Compound; Symmetry; Functional; Unit cell volume [Å³]; Number of formula units Z
Ba3In2O5Te; P4/mmm; HSE06; 216.5; 1